We ran HSEsol on rhombohedral Si₄As₇N [R3] and found that its unit cell volume (hexagonal axes) is 587.8 Å³, its number of atoms in the cell is 36 and its volume per atom is 16.33 Å³.

When orthorhombic GeBi₃O₇ [C222₁] is calculated with GGA-PBEsol, the unit cell volume (44 atoms) is 600.2 Å³.

When monoclinic AsSe₂ [C2/m] is calculated with rev-vdW-DF2, the unit cell volume is 304.5 Å³ and the number of atoms in the cell is 12.

We ran r²SCAN on monoclinic Cu(OH)F [Pc] and found that its unit cell volume is 72.08 Å³ and its number of atoms in the cell is 8.